DFT results

Compound & Symmetry & Method & E above hull [meV atom⁻¹] & Cohesive energy of the solid [eV atom⁻¹] & D(EF) [per eV per atom] & γ_band [mJ/(mol K²)] & Crystal density [g/cm^3] & DFT+SOC formation energy [eV atom⁻¹] \\
\hline
Ca2Rh3Sn5 & Cmc21 & r2SCAN meta-GGA & 45 & 4.30 & 0.54 & 12.7 & 7.68 & -0.618 \\
ordered In3.5Ga0.5Bi & No. 15 & r²SCAN+rVV10 & 44 & 2.64 & 0.40 & 4.75 & 7.89 & 0.027 \\